Crystal & Space group & Method & Remark & Result \\
\hline
Sr$_{2}$CoSi$_{2}$O$_{7}$ & P$\bar{4}$2$_{1}$m & r²SCAN & - & total spin moment per formula unit 0.00 μB \\
AgZnAlO$_{3}$ & P4/nmm & r²SCAN & - & total spin moment 0.00 μB/formula unit \\
Sc2CoCrO6 & R-3 & PBEsol+U+SOC & another spin order may be lower & net moment per formula unit 3.00 μB \\
Na$_{2}$Cu$_{4}$Te$_{3}$ & P$\bar{3}$m1 & r²SCAN & - & total magnetic moment 0.00 μB/formula unit \\